Tl-2201 (Tl2Ba2CuO6) [I4/mmm, #139] | LDA | magnetic moment: 0.00 μB/formula unit
Na4Pd2O [C2/c] | PBEsol | magnetic moment: 0.00 μB/formula unit
CrSb3S8 [R-3m, #166] | r2SCAN+rVV10 | magnetic moment: 1.93 μB/formula unit
Ir2SnB [Pmmn, #59] | r2SCAN | magnetic moment: 0.00 μB/formula unit
Li2CuW2O8 [P-1, #2] | PBE+U (remark: other calculations of this phase find no net moment) | magnetic moment: 1.00 μB/formula unit
MnCu2Sn [I4/mmm, #139] | r2SCAN (remark: not the ground state) | magnetic moment: 0.00 μB/formula unit
hexagonal Gd2O2S [P-3m1] | PBEsol+U (remark: other calculations of this phase find no net moment) | magnetic moment: 14.0 μB/formula unit
MnFePdNi [P4mm, #99] | r2SCAN (remark: another spin order may be lower) | magnetic moment: 8.11 μB/formula unit
Fe7Ni2Al [P4/mmm, #123] | r2SCAN (remark: the magnetic order is undecided) | magnetic moment: 0.00 μB/formula unit
Sc3CrO6 [R-3] | LDA (remark: in its own antiferromagnetic order) | magnetic moment: 0.00 μB/formula unit
AlVTe4 [P-6m2] | PBE+D3(BJ) (remark: another spin order may be lower) | magnetic moment: 0.88 μB/formula unit
LaGaO3 [Imma] | HSE06 | magnetic moment: 0.00 μB/formula unit
Cs2AgSb [Cmcm, #63] | r2SCAN+rVV10 | magnetic moment: 0.00 μB/formula unit
HfTa2 [P6_3/mmc, #194] | r2SCAN | magnetic moment: 0.00 μB/formula unit
Sc2Co9Ga [P4/mmm, #123] | HISS (remark: another spin order may be lower) | magnetic moment: 14.03 μB/formula unit
GdNi9Sn4 [I4/mcm, #140] | PBE+U (remark: another spin order may be lower) | magnetic moment: 7.43 μB/formula unit
TmLa2O4I [P4/mmm] | HSE06 (remark: another spin order may be lower) | magnetic moment: 2.0 μB/formula unit
Ti2CN4 [P1, #1] | r2SCAN+rVV10 | magnetic moment: 0.00 μB/formula unit
RuCo2NiAl4 [P4/mmm] | LDA | magnetic moment: 0.00 μB/formula unit
HfFeAg4 [F-43m, #216] | HISS (remark: another spin order may be lower) | magnetic moment: 1.80 μB/formula unit
BiCu3S4 [Pmn2_1, #31] | r2SCAN | magnetic moment: 0.00 μB/formula unit
PbPtS3 [Pnma, #62] | r2SCAN+rVV10 | magnetic moment: 0.00 μB/formula unit
SbSiI6Cl [P-3, #147] | r2SCAN+rVV10 | magnetic moment: 0.00 μB/formula unit
Na2LiMn(CO3)(PO4) [P21/m] | r2SCAN+U | magnetic moment: 0.00 μB/formula unit